When tetragonal Ba2SnO2Se2 (I4/mmm) is calculated with DFT (r2SCAN), the electron effective mass for density of states calculations is 0.24 m0, the N_c at 300 K is 2.9e+18 cm⁻³, the energy difference between the first and second conduction bands is 3.21 eV, the effective mass of a hole (m*_h) is 0.88 m0, the density-of-states mass m_d* for holes is 2.0 m0 and the 300 K effective density of valence-band states N_V is 7.2e+19 cm⁻³.
We ran DFT (r2SCAN) on tetragonal cadmium zinc sulfide (CdZnS2) (I-42d) and found that its electron effective mass for density of states calculations is 0.18 m0, its N_c at 300 K is 1.9e+18 cm⁻³, its energy difference between the first and second conduction bands is 1.67 eV, its effective mass of a hole (m*_h) is 0.84 m0, its density-of-states mass m_d* for holes is 1.6 m0 and its 300 K effective density of valence-band states N_V is 5e+19 cm⁻³.